Computed values

DFT-r2SCAN predicts that a neutral Cu-on-Au antisite (next to 1 Cu, 4 In and 3 Sn) in Au2CuIn2Sn (space group R3m) (24-atom cell) has a density of states within about 0.4 eV of the Fermi level of 0.341 states/eV per atom.
DFT-HSE06 gives trigonal RhCoTeO$_6$ (space group P$\bar{3}$1c, trigonal) a calculated least direct gap of 0.68 eV.
DFT-r2SCAN gives Sc3Mg3In2 (space group Pm) a width of hyperbolic range of 0.00 eV and a mean interband ε2 from 800 to 2500 nm of 34.
DFT-r2SCAN gives monoclinic ScTaP$_2$O$_{12}$S (space group Cc, monoclinic) an electron effective mass of 4.70 m_e.
DFT-r2SCAN gives the AuSn–GaSb(100) interface an interface energy of 0.53 J/m².
r²SCAN+U gives monoclinic Ni$_3$Na$_4$Sb$_2$O$_{10}$ (space group C2/m, monoclinic) an energy above hull of 18 meV/atom, a density of 5.13 g/cm³ and a formation energy with spin-orbit coupling of -1.693 eV/atom.
r²SCAN+rVV10 gives PdSe2Cl2 (space group C2/m) an electron effective mass of 1.30 m_e.
r²SCAN+rVV10 shifted to the HSE06 gap predicts that thiourea (CH4N2S) (space group Pnma) has an onset of direct absorption at 1 per μm of 4.46 eV, a calculated onset above band gap of 0.03 eV, an onset of direct absorption at 10 per μm of 4.66 eV, a direct absorption at 589 nm of 0.00 per μm and an efficiency of an ideal solar cell 0.5 μm thick by direct absorption of 0.0 %.
mBEEF gives a C atom occupying a N lattice site (C$_{\mathrm{N}}$) (next to 2 Al and 2 Ga) in trigonal Al$_2$GaN$_3$ (space group P31m, trigonal) (substitution level 1/18) a net spin moment of the cell of 1 μB and a largest spin moment on one atom of 0.322 μB.
r²SCAN+U+rVV10 predicts that monoclinic CoAgRbCl$_4$ (space group P2$_1$/m, monoclinic) has a nearest neighbours (Co–Cl) of 2.25 Å, a nearest neighbours (Ag–Cl) of 2.55 Å and a nearest neighbours (Rb–Cl) of 3.19 Å.
PBEsol on HSE06 bands with spin–orbit coupling predicts that tetragonal Ga$_2$BAs$_3$ (space group I$\bar{4}$m2, tetragonal) (+1.5% isotropic strain within the (001) plane) has an electron mobility at 300 K (mean over directions) of 322.9 cm²/(V s), an electron mobility at 300 K (in the strained plane, on average) of 441.5 cm²/(V s), an electron mobility at 300 K (normal to the strained plane) of 85.75 cm²/(V s), a hole mobility at 300 K (mean over directions) of 804.6 cm²/(V s), a hole mobility at 300 K (in the strained plane, on average) of 878.0 cm²/(V s) and a hole mobility at 300 K (normal to the strained plane) of 658.0 cm²/(V s).
DFT-r2SCAN predicts that monoclinic Ti$_2$S$_3$ (space group P2$_1$/m, monoclinic) has an elastic constant (C11) of 106 GPa, an elastic constant (C12) of 27.6 GPa, an elastic constant (C13) of 53.8 GPa, an elastic constant (C22) of 162 GPa, an elastic constant (C23) of 49.6 GPa and an elastic constant (C33) of 147 GPa.
DFT-r2SCAN predicts that trigonal AlCo$_2$Si$_2$ (space group P$\bar{3}$m1, trigonal) has a thermal pressure at 300 K (a) of 5.6 MPa/K, a thermal pressure at 300 K (b) of 5.6 MPa/K and a thermal pressure at 300 K (c) of 4.3 MPa/K.
rVV10 predicts that MgNi2Cl6 (space group C2/m) (remark: without LO-TO splitting) has a highest zone-center phonon of 325 cm-1.
r²SCAN+rVV10 gives rhombohedral TaNSe (space group R$\bar{3}$m, rhombohedral) a volume of 17 Å³/atom.
DFT-r2SCAN predicts that body-centered cubic Mg has a coupling weighted logarithmic mean phonon energy of 5.8 meV, a coupling weighted root mean square phonon energy of 17 meV, a lambda times mean square phonon energy of 130 meV², a phonon energy below which half of lambda lies of 9.8 meV and a highest phonon energy of 33 meV.
DFT-r2SCAN predicts that triclinic Pt$_4$Ni$_7$Co (space group P$\bar{1}$, triclinic) has a states at Fermi level with spin-orbit coupling of 0.92 per eV per atom and a cohesive energy with spin-orbit coupling of 4.85 eV/atom.
PET-MAD-S 1.6 (machine-learned potential) predicts that ilmenite-type SnZnO$_3$ (space group R$\bar{3}$, rhombohedral) (+3.6% [0001] uniaxial strain, lateral dimensions fixed) has a lowest optical phonon at the zone centre (negative if imaginary) of 101.1 cm⁻¹.
r²SCAN+U gives orthorhombic TiMnSr$_4$O$_8$ (space group Cmmm, orthorhombic) a highest phonon frequency of 803 cm-1, a mean phonon frequency of 313 cm-1, a Debye temperature of the mean phonon frequency of 601 K, a widest phonon gap of 0 cm-1, a zero point energy of 58.3 meV/atom and an isochoric specific heat at 298 K of 0.486 J/(g K).
Ziman's formula (on r²SCAN's electron-phonon coupling, with PBEsol's spin-orbit correction) predicts that tetragonal Al$_2$Pd$_5$Hf (space group I4/mmm, tetragonal) (spin-orbit: if heavy) has a rise of the phonon-limited resistivity with temperature at 300 K in r2SCAN, with any correction for spin-orbit coupling of 0.360 % per K.
DFT-r2SCAN gives tetragonal MoWSi$_4$ (space group P4/mmm, tetragonal) a mean Bader charge (W) of 0.11 e, a mean Bader charge (Mo) of 0.15 e and a mean Bader charge (Si) of -0.07 e.
DFT-PBEsol gives rhombohedral LaCaNS (space group R3m, rhombohedral) a lowest optical phonon at the zone centre (negative if imaginary) of 115.8 cm⁻¹, a mean electronic relative permittivity of 7.074, a mean lattice thermal conductivity at 300 K of 5.339 W/(m K), a lattice thermal conductivity across the c axis at 300 K of 5.511 W/(m K), a lattice thermal conductivity along the c axis at 300 K of 4.995 W/(m K) and a mean lattice thermal conductivity at 300 K with a single isotope of each element of 5.361 W/(m K).
r²SCAN with spin–orbit coupling predicts that tetragonal Mn$_2$CaAs$_2$ (space group I4/mmm, tetragonal) has a magnetic anisotropy constant of 0.51 MJ/m³ and a magnetic anisotropy energy of 0.16 meV per magnetic atom.
DFT-PBEsol gives rhombohedral SrRaSTe (space group R3m, rhombohedral) a volume of 35 Å³/atom.